First-principles data

DFT (r2SCAN) gives cubic MnPd$_2$As (space group Fm$\bar{3}$m, no. 225) (remark: has imaginary modes) a most negative phonon frequency of -28 cm-1 and a phonon cut-off frequency ν$_{max}$ of 194 cm-1. r2SCAN+U predicts that rhombohedral Ba$_2$Co$_2$PaO$_6$ (space group R$\bar{3}$m, no. 166) (remark: has imaginary modes) has a most negative phonon frequency of -153 cm-1 and a phonon cut-off frequency ν$_{max}$ of 753 cm-1. DFT (r2SCAN) predicts that cubic Ba$_2$InIrO$_6$ (space group Fm$\bar{3}$m, no. 225) (remark: has imaginary modes) has a most negative phonon frequency of -361 cm-1. DFT (r2SCAN) predicts that hexagonal SnNb$_3$O$_6$ (space group P6$_3$/mcm, no. 193) (remark: has imaginary modes) has a most negative phonon frequency of -50 cm-1. r2SCAN+U gives orthorhombic BaFe$_2$Nb$_2$O$_9$ (space group Fmm2, no. 42) (remark: has imaginary modes) a most negative phonon frequency of -71 cm-1 and a phonon cut-off frequency ν$_{max}$ of 968 cm-1. DFT (r2SCAN) predicts that orthorhombic In$_3$AsO$_7$ (space group C222$_1$, no. 20) (remark: has imaginary modes) has a most negative phonon frequency of -73 cm-1, a phonon cut-off frequency ν$_{max}$ of 861 cm-1 and a highest Γ-point LO phonon wavenumber of 861 cm-1. DFT (r2SCAN) gives monoclinic Ga$_2$Ge$_2$O$_7$ (space group C2/m, no. 12) (remark: has imaginary modes) a most negative phonon frequency of -70 cm-1, a phonon cut-off frequency ν$_{max}$ of 1134 cm-1 and a highest Γ-point LO phonon wavenumber of 1133 cm-1. DFT (r2SCAN) gives tetragonal MoO$_3$ (space group P4/nmm, no. 129) (remark: has imaginary modes) a most negative phonon frequency of -328 cm-1. DFT (r2SCAN) gives cubic Sr$_2$ZrTiO$_6$ (space group Fm$\bar{3}$m, no. 225) (remark: has imaginary modes) a most negative phonon frequency of -138 cm-1 and a phonon cut-off frequency ν$_{max}$ of 852 cm-1. DFT (r2SCAN) predicts that monoclinic Pa(SeO$_3$)$_2$F (space group C2/c, no. 15) (remark: has imaginary modes) has a most negative phonon frequency of -24 cm-1, a phonon cut-off frequency ν$_{max}$ of 910 cm-1 and a highest Γ-point LO phonon wavenumber of 910 cm-1. r2SCAN+U predicts that orthorhombic Sr$_4$MnPdO$_8$ (space group Cmmm, no. 65) (remark: has imaginary modes) has a most negative phonon frequency of -97 cm-1. DFT (r2SCAN) predicts that tetragonal AgZnF$_3$ (space group P4/mbm, no. 127) (remark: has imaginary modes) has a most negative phonon frequency of -53 cm-1, a phonon cut-off frequency ν$_{max}$ of 517 cm-1 and a highest Γ-point LO phonon wavenumber of 489 cm-1. DFT (r2SCAN) gives RbNdTa2O7 (space group P4/mmm) (remark: has imaginary modes) a most negative phonon frequency of -156 cm-1 and a phonon cut-off frequency ν$_{max}$ of 943 cm-1. DFT (r2SCAN) gives tetragonal Ba$_3$AlO$_5$ (space group I4/mcm, no. 140) (remark: has imaginary modes) a most negative phonon frequency of -184 cm-1. r2SCAN+U gives dittmarite-type KNiPO$_4$·H$_2$O (remark: has imaginary modes) a most negative phonon frequency of -127 cm-1, a phonon cut-off frequency ν$_{max}$ of 3575 cm-1 and a highest Γ-point LO phonon wavenumber of 3575 cm-1. r2SCAN+U gives monoclinic CaNiTi$_2$O$_6$ (space group C2/c, no. 15) (remark: has imaginary modes) a most negative phonon frequency of -19 cm-1, a phonon cut-off frequency ν$_{max}$ of 871 cm-1 and a highest Γ-point LO phonon wavenumber of 871 cm-1. r2SCAN+U gives monoclinic CaWSbO$_6$ (space group C2/c, no. 15) (remark: has imaginary modes) a most negative phonon frequency of -88 cm-1, a phonon cut-off frequency ν$_{max}$ of 731 cm-1 and a highest Γ-point LO phonon wavenumber of 721 cm-1. r2SCAN+rVV10 gives monoclinic BaAg$_2$SiSe$_3$S (space group Cm, no. 8) (remark: has imaginary modes) a most negative phonon frequency of -13 cm-1, a phonon cut-off frequency ν$_{max}$ of 521 cm-1 and a highest Γ-point LO phonon wavenumber of 521 cm-1. DFT (r2SCAN) predicts that BiGa2AlO6 (space group C2/c) (remark: has imaginary modes) has a most negative phonon frequency of -22 cm-1, a phonon cut-off frequency ν$_{max}$ of 937 cm-1 and a highest Γ-point LO phonon wavenumber of 937 cm-1. r2SCAN+U predicts that monoclinic YCrO$_3$ (space group C2/c, no. 15) (remark: has imaginary modes) has a most negative phonon frequency of -98 cm-1, a phonon cut-off frequency ν$_{max}$ of 757 cm-1 and a highest Γ-point LO phonon wavenumber of 754 cm-1. r2SCAN+rVV10 gives HfMo2O8 (space group P-3m1) (remark: has imaginary modes) a most negative phonon frequency of -20 cm-1 and a phonon cut-off frequency ν$_{max}$ of 1032 cm-1. DFT (r2SCAN) gives tetragonal CaCu$_2$F$_8$ (space group I422, no. 97) (remark: has imaginary modes) a most negative phonon frequency of -34 cm-1, a phonon cut-off frequency ν$_{max}$ of 711 cm-1 and a highest Γ-point LO phonon wavenumber of 710 cm-1. DFT (r2SCAN) gives Sr5NbN4F2 (space group Amm2) (remark: has imaginary modes) a most negative phonon frequency of -62 cm-1. DFT (r2SCAN) predicts that YRuF6 (space group C2/m) (remark: has imaginary modes) has a most negative phonon frequency of -27 cm-1 and a phonon cut-off frequency ν$_{max}$ of 642 cm-1.